* GaSe₂ (P2₁/c): r²SCAN+rVV10 magnetic moment per formula unit 0.00 μB
* Co₄Ga₃Ge (R3): optPBE-vdW magnetic moment 1.75 μB per formula unit
* paramelaconite (Cu₄O₃): r²SCAN (remark: other calculations of this phase find no net moment) net magnetisation 1.96 μB per formula unit
* Rb₂FeCl₄ (I4/mmm): r²SCAN+U+rVV10 net magnetisation 0.00 μB per formula unit